First-principles data

monoclinic HfO2 (P21/c), Sr on Hf's site next to Y on Hf's site by HSE06 (remark: the host may rearrange around Sr_Hf–Y_Hf(-1)) => (-3/-1) CTL above the VBM 1.61 eV, (-3/-1) CTL below the CBM 4.08 eV